DFT results

Q: What does r2SCAN give for Fe2NiPt3 (space group P4/mmm)?
A: The Fe 3d partial density of states at the Fermi level per eV per Fe atom is 0.78, the Ni 3d partial density of states at the Fermi level per eV per Ni atom is 2.10 and the Pt 5d partial density of states at the Fermi level per eV per Pt atom is 0.42.

Task: estimate the r2SCAN+rVV10 result for V3MoSe8 (space group Pm).
Answer: average Bader charge of V 1.35 e, average Bader charge of Mo 1.10 e and average Bader charge of Se -0.64 e

Task: estimate the r2SCAN+rVV10 with HSE06 band edges result for an orthorhombic Ti3B4(001)/orthorhombic germanium selenide (100) stack (remark: this method failed a lab check: a barrier's change between two metals on one substrate).
Answer: Schottky barrier to the conduction band 0.21 eV and Schottky barrier to the valence band 1.12 eV

Task: estimate the r2SCAN result for the (10-1) facet of VAs2 (space group C2/m) (As-terminated, with As and V beneath).
Answer: outward shift δz of outer As atoms with respect to mid-slab -0.10 Å

Task: estimate the r2SCAN result for Ti3TaIr12 (space group P4/mmm).
Answer: calculated E_g 0.00 eV

Task: estimate the r2SCAN result for Sr4CaNb3O12 (space group Im-3m).
Answer: interband imaginary permittivity ε″ at 0.5 eV 0.62, interband imaginary permittivity ε″ at 0.75 eV 0.00, interband imaginary permittivity ε″ at 1 eV 0.00, interband imaginary permittivity ε″ at 1.25 eV 0.05, interband imaginary permittivity ε″ at 1.5 eV 0.33 and interband imaginary permittivity ε″ at 2 eV 0.11

Q: What does r2SCAN give for Y2Sc3 (space group R-3m)?
A: The interband imaginary permittivity ε″ at 0.5 eV is 49, the interband imaginary permittivity ε″ at 0.75 eV is 32, the interband imaginary permittivity ε″ at 1 eV is 28, the interband imaginary permittivity ε″ at 1.25 eV is 23, the interband imaginary permittivity ε″ at 1.5 eV is 19 and the interband imaginary permittivity ε″ at 2 eV is 14.

Q: What does r2SCAN+rVV10 give for ScSbSe3 (space group R3m)?
A: The shear modulus of elasticity is 23.1 GPa, the E-modulus is 57.6 GPa, the Poisson's coefficient ν is 0.25, the ρ is 5.26 g/cc, the modulus of hydrostatic compression is 36.0 GPa and the universal elastic anisotropy (A_U) is 1.0.

Q: What does r2SCAN give for the (114) facet of ScTi2Al5 (space group I4/mmm)?
A: The E_vac − E_F is 4.18 eV.

Task: estimate the r2SCAN result for LaZn9In2 (space group R-3m).
Answer: V_zz at the La nucleus 0.65 ×10²¹ V/m², η_Q(La) 0.00, absolute value of the nuclear quadrupole coupling constant of lanthanum 3.25 MHz, highest-frequency La NQR line 0.696 MHz, V_zz at the In nucleus -6.54 ×10²¹ V/m² and η_Q(In) 0.00

Q: What does r2SCAN give for SrAg6Ge2 (space group P4/mmm)?
A: The ρλ figure of merit along the worst transport axis is 16.8 ×10⁻¹⁶ Ω m².

Q: What does r2SCAN+U+rVV10 give for VIBr (space group P2_1/m)?
A: The in-plane m_e* is 2.3 m₀, the density-of-states mass of conduction electrons is 6.6 m₀, the conduction-band effective DOS at 300 K is 4.2e+20 cm^-3, the energy offset of the next same-spin conduction band is 0.00 eV, the m_h is 11 m₀ and the in-plane effective mass of holes is 7.3 m₀.

Task: estimate the PBE0 result for Sr on Hf's site next to Ti on Hf's site in monoclinic HfO2 (space group P21/c).
Answer: (-2/-3) charge transition level above the VBM 4.80 eV

Task: estimate the r2SCAN+rVV10 result for NbSe2 (space group P-62c).
Answer: formation enthalpy -0.99 eV atom⁻¹

Q: What does r2SCAN give for Ga3Te4 (space group C2/m)?
A: The ⟨d⟩ from the Ga site to its 6 NNs is 2.967 Å.

Task: estimate the HSE06 result for Al5Sb3Te3 (space group Pmm2) (+1.5% biaxial strain in the (001) plane, other dimensions held).
Answer: calculated E_g 1.43 eV